DFT results

Mg2CuO3 (Immm) | DFT-PBE (remark: other calculations of this phase find no net moment) | magnetic moment: 0.98 μB/formula unit
In3VO7 (Cmcm) | DFT-r2SCAN | magnetic moment: 0.00 μB/formula unit
Pb2Ge(SeO3)4 (P21/c) | DFT-r2SCAN | magnetic moment: 0.00 μB/formula unit
CuGeAsSe (Pca21) | r2SCAN+rVV10 | magnetic moment: 0.00 μB/formula unit
Cr(CO2)(C2O4) (Cmcm) | r2SCAN+U+rVV10 | magnetic moment: 0.00 μB/formula unit
MgNbO3 (P-1) | r2SCANh | magnetic moment: 0.00 μB/formula unit
Cr2OsO6 (P42/mnm) | r2SCAN+U | magnetic moment: 0.00 μB/formula unit
ZnSbO3F (Immm) | r2SCAN+rVV10 | magnetic moment: 0.00 μB/formula unit